DFT results

Crystal	Space group	Theory	Result
orthorhombic praseodymium gallate (PrGaO3)	-	r2SCAN, harmonic	ratio of the frequencies just above and just below the lowest phonon gap in r2SCAN (1 for a gapless spectrum) 1.03; vibrational zero-point energy at the r²SCAN level 60.5 meV atom⁻¹; entropy of lattice vibrations at 298 K at the r2SCAN level 103.0 J/(mol K)
V6CSb	R-3, #148	PBEsol+DMFT	Sommerfeld coefficient γ 29.424 mJ/(mol K²)
Sn3Ag4Te8	R-3m, #166	r2SCAN+rVV10	energy above the hull (EAH) 72 meV atom⁻¹; cohesive energy 2.98 eV per atom; Fermi-level density of states 0.35 per eV per atom; unenhanced Sommerfeld coefficient γ 12.3 mJ/(mol K²); volumetric mass density 6.72 g/cc; heat of formation with spin-orbit effects included -0.101 eV per atom
Sc3Co6Cd2In	C2/m	PBEsol+DMFT	Sommerfeld coefficient γ 35.48 mJ/(mol K²)